HSE predicts that Si on Hf's site next to Ti on Hf's site in HfO2 (Pca21) (remark: the host may rearrange around Si_Hf–Ti_Hf(+2); the host may rearrange around Ti_Hf(+2)) has an association energy for Fermi level at the host's own trapped hole's level (isolated defects minus complex) of 0.35 eV.

r²SCAN predicts that a C–Mg defect pair (CO–MgZr) in monoclinic zirconium(IV) oxide (P2₁/c, no. 14) (remark: the host may rearrange around C_O(+4)) has an association energy for C_O⁴⁺ + Mg_Zr²⁻ → (C_O–Mg_Zr)²⁺ (isolated defects minus complex) of 3.16 eV.

PBE0 predicts that interstitial H next to interstitial H in h-BN (P63/mmc) has an association energy for Hᵢ¹⁻ + Hᵢ¹⁺ → (Hᵢ–Hᵢ)⁰ (isolated defects minus complex) of 2.91 eV and an association energy for Hᵢ¹⁻ + Hᵢ¹⁻ → (Hᵢ–Hᵢ)²⁻ (isolated defects minus complex) of -0.77 eV.

PBE0 gives a Sc–Ti defect pair (ScAl–TiAl) in wurtzite aluminium nitride an association energy for Sc_Al⁰ + Ti_Al¹⁺ → (Sc_Al–Ti_Al)¹⁺ (isolated defects minus complex) of 0.07 eV, an association energy for Sc_Al⁰ + Ti_Al⁰ → (Sc_Al–Ti_Al)⁰ (isolated defects minus complex) of 0.09 eV and an association energy for Sc_Al⁰ + Ti_Al¹⁻ → (Sc_Al–Ti_Al)¹⁻ (isolated defects minus complex) of 0.24 eV.

r²SCAN predicts that Ga on Si's site next to Zr on Si's site in α-quartz SiO2 (P3221) has an association energy for Ga_Si⁰ + Zr_Si⁰ → (Ga_Si–Zr_Si)⁰ (isolated defects minus complex) of 0.05 eV and an association energy for Ga_Si¹⁻ + Zr_Si⁰ → (Ga_Si–Zr_Si)¹⁻ (isolated defects minus complex) of -0.11 eV.